First-principles data

compound	space group	case	functional	remark	result
CuF₆LiSr	P312	+2.25% [11̄00] uniaxial strain	r2SCAN	-	lowest optical phonon at the zone centre (negative if imaginary) 82.65 cm⁻¹
AuBaGe₂Zn	I4̄m2	-	r2SCAN	metallic, and in good metals electrons carry most of the heat	longitudinal sound speed 3.60 km/s; minimum lattice thermal conductivity 0.52 W/(m K)
NaCl-type CdS	-	-	RPA on RPBE's orbitals, for r2SCAN's lowest face	-	surface energy by the RPA 0.50 J/m²
As₇Au₈O₃₂Sb	C2	-	r2SCAN	-	volume 15.7 Å³/atom